Calculated properties

Q: What does HSE06 give for HfZn (Pm-3m)?
A: The density of states within about 0.4 eV of the Fermi level is 0.307 states/eV per atom and the highest zone-centre vibration of the computed cell is 216.0 cm⁻¹.

Q: What does MACE-MPA-0 (machine-learned potential) give for CdRhNiIn (F-43m)?
A: The bulk modulus is 127 GPa.

Task: estimate the r2SCAN result for Sr2Pd4GeSi3 (P-4m2).
Answer: nearest neighbours (Pd–Si) 2.48 Å, nearest neighbours (Pd–Ge) 2.53 Å and nearest neighbours (Sr–Pd) 3.28 Å

Task: estimate the r2SCAN result for CaCSbF (P2₁/c).
Answer: formation energy -1.80 eV/atom

Task: estimate the r2SCAN result for Ca2VIr3 (P63/mmc).
Answer: reflectance (450 nm) 55 %, reflectance (550 nm) 58 %, reflectance (633 nm) 62 % and reflectance (650 nm) 63 %

Q: What does r2SCAN+rVV10 give for Sr₂PbUS₆ (R3)?
A: The hole mass (in the ab plane) is 1.2 m_e and the hole mass (along c) is 0.81 m_e.

Q: What does r2SCAN+rVV10 give for Pd(001) bonded to HfO₂(110) (polar orthorhombic hafnia structure) (remark: this method failed a lab check: a work of adhesion's change between two substrates)?
A: The work of separation is 1.65 J/m², the work of adhesion (at most twice the metal's surface energy) is 1.65 J/m² and the contact angle is 102 degrees.

Q: What does r2SCAN give for SrZnAs2 (I4/mmm)?
A: The width of hyperbolic range is 1.52 eV and the mean interband ε2 from 800 to 2500 nm is 5.5.

Task: estimate the r2SCAN result for Nb₄Al (Fmmm).
Answer: plasma frequency 5.98 eV, rms Fermi velocity 5.33 ×10⁵ m/s, resistivity times mean free path 7.98 ×10⁻¹⁶ Ω m², lowest plasma frequency 3.72 eV, highest plasma frequency 7.37 eV and resistivity times mean free path along best axis 5.32 ×10⁻¹⁶ Ω m²

Q: What does HSE06 give for C₁₂H₈CuN₆O₇ (C2/c)?
A: The computed band gap is 3.83 eV.

Task: estimate the r2SCAN shifted to the HSE06 gap result for CaPdAs (Pnma).
Answer: computed onset above band gap 0.23 eV, onset of direct absorption at 10 per μm 0.77 eV, direct absorption at 589 nm 65 per μm and efficiency of an ideal solar cell 0.5 μm thick by direct absorption 11.2 %

Q: What does r2SCAN give for W2CrRh9 (P4/mmm)?
A: The resistivity times mean free path along worst axis is 15.7 ×10⁻¹⁶ Ω m² and the spin polarisation of current is -11 %.

Q: What does WC give for NaC (sodium carbide) (P-62m)?
A: The computed band gap is 2.99 eV.

Task: estimate the r2SCAN+rVV10 result for P63/mcm Ta5N6(10-10) on Pnma Sr3SiO(010).
Answer: shortest distance across 1.87 Å and interface dipole 1.70 eV

Task: estimate the r2SCAN result for Ca₃ZnSn₂ (Pnma).
Answer: net spin moment (with spin-orbit coupling) 0.23 μB per formula unit

Q: What does r2SCAN give for Pt₃In₈Ga (Pm-3m)?
A: The formation energy is -0.48 eV/atom.